Calculated properties

P6₃/mmc WSe₂(0001) covered by Fm3̄m PbS(100) was studied in r2SCAN+rVV10 with HSE06 band edges, where its valence band offset E_v(PbS) − E_v(WSe₂) equals 0.75 eV.
P4̄m2 InGaP₂(112) [zincblende (110)] covered by Fd3̄m Si(110), coincidence cell 2 was studied in r2SCAN+rVV10 with dielectric-dependent hybrid r2SCAN band edges (remark: not checked against measurements), where its valence band offset E_v(Si) − E_v(InGaP₂) equals 0.14 eV and its conduction band offset E_c(Si) − E_c(InGaP₂) equals -0.65 eV.